DFT results

With DFT-PBE, we obtain for NaAgPdH4 (space group I-4m2) a volume of the unit cell (Z = 2) of 163.9 Å³.
With vdW-DF2, we obtain for tetragonal Pt2Si a volume of the unit cell of 103.3 Å³ and a number of formula units Z of 2.
With DFT (r2SCAN), we obtain for Ba2Sb3AsP2 (space group P1) a volume of the unit cell of 250.6 Å³ and a number of formula units Z of 1.
With DFT (r2SCAN), we obtain for LuH (space group P-3m1) a volume of the unit cell (Z = 2) of 61.52 Å³.